DFT results

[r2SCAN+U] Mg4CoO5 (P-1): Co-site Vzz = 10.5 ×10²¹ V/m², EFG asymmetry (Co) = 0.21, magnitude of the Co quadrupole coupling constant = 107 MHz, highest-frequency Co NQR line = 22.8 MHz